We ran r²SCAN+rVV10 on Sc<sub>2</sub>CoIn<sub>8</sub> (P4/mmm, tetragonal) and found that its average volume per atom is 21.2 Å³/atom.
When Sr<sub>3</sub>Fe<sub>2</sub>(SeO<sub>3</sub>)<sub>6</sub> (R-3c, rhombohedral) is calculated with r²SCAN+U, the average volume of strontium atoms by Bader partitioning is 17.1 Å3, the average volume of iron atoms by Bader partitioning is 7.6 Å3, the average volume of selenium atoms by Bader partitioning is 16.4 Å3 and the average volume of oxygen atoms by Bader partitioning is 15.2 Å3.
When Ba<sub>2</sub>Cd<sub>2</sub>As<sub>2</sub>O (P6<sub>3</sub>/mmc, hexagonal) is calculated with r²SCAN+rVV10, the calculated direct band gap is 0.73 eV.
When CaMgRh<sub>2</sub>O<sub>2</sub> (Fmmm, orthorhombic) is calculated with SevenNet-l3i5 (machine-learned potential) (remark: doubtful: it relaxed to a cell whose proportions differ from the given one's by over 8%), the average volume per atom is 15.2 Å³/atom.
We ran r²SCAN+rVV10 on Lu(OH)<sub>2</sub>Cl (P2<sub>1</sub>/m, monoclinic) and found that its average Lu vibrational frequency ω<sub>av</sub> is 127 cm⁻¹, its average O vibrational frequency ω<sub>av</sub> is 445 cm⁻¹, its average H vibrational frequency ω<sub>av</sub> is 1653 cm⁻¹ and its average Cl vibrational frequency ω<sub>av</sub> is 172 cm⁻¹.
We ran r²SCAN on Ca<sub>2</sub>Zn<sub>3</sub>CdSe<sub>4</sub>Te<sub>2</sub> (P1, triclinic) and found that its density is 4.920 g/cm³, its mean nearest-neighbour (NN) spacing is 2.549 angstrom, its a-axis lattice constant is 6.954 angstrom, its lattice parameter b is 7.305 angstrom, its lattice constant c is 8.216 angstrom and its mean bond length between the Ca site and its 4 nearest neighbours is 2.945 angstrom.
We ran HSE06 + SOC on SnIrS (P2<sub>1</sub>/c, monoclinic) and found that its intrinsic thermopower at 600 K is 134 μV/K and its intrinsic thermopower at 900 K is 102 μV/K.
When MgTi<sub>4</sub>Ni<sub>5</sub> (P4/mmm, tetragonal) is calculated with r²SCAN, the incompressibility is 139 GPa.